First-principles data

[DFT-r2SCAN] Al2BaN4O4Si3 [Cmc21]: conventional cell volume = 736.4 Å³, number of formula units Z = 4, volume per atom = 13.15 Å³
[DFT-PBE] Cr2N [P-31m]: unit-cell volume = 88.11 Å³, number of atoms in the cell = 9
[MACE-MPA-0+D3(BJ) (machine-learned potential)] GeHf2O8Si [I-4m2]: volume of the unit cell (24 atoms) = 270.7 Å³, volume per atom = 11.28 Å³
[SOGGA] Al11Cr4 [P-1] (remark: doubtful: the cell's symmetry or starting geometry may have kept it from a lower structure): cell volume (15 atoms) = 214.5 Å³
[SevenNet-l3i5 (machine-learned potential)] Sr2ZrPbO6 [P4/mmm]: cell volume V = 152.5 Å³, number of formula units Z = 1
[r2SCAN+rVV10] F6NNbO [R3]: unit cell volume (hexagonal axes) = 358.0 Å³, number of formula units Z = 3, volume per atom = 13.26 Å³
[DFT (LDA)] Sb2Se3 [C2/m]: unit cell volume = 511.9 Å³, number of atoms in the cell = 20
[PET-MAD-S 1.6 (machine-learned potential)] Ag2H8SiZn [P3m1]: unit cell volume = 164.0 Å³, number of atoms in the cell = 12
[DFT (LDA)] Cl4Cu2KTl [I222]: cell volume = 373.5 Å³, number of formula units Z = 2
[DFT-r2SCAN] CuFeIr6 [P4/mmm]: volume of the unit cell (8 atoms) = 110.2 Å³
[DFT-PBEsol] CuGa2LiTe4 [I-4]: cell volume V = 445.7 Å³, number of atoms in the cell = 16
[DFT-r2SCAN] N3Sc4Zn [P63/mmc]: volume of the unit cell (Z = 2) = 217.3 Å³, volume per atom = 13.58 Å³